Simulation summary

Crystal; Symmetry; Theory; Bulk modulus [GPa]
Y2RuAu; Fm-3m; r²SCAN; 108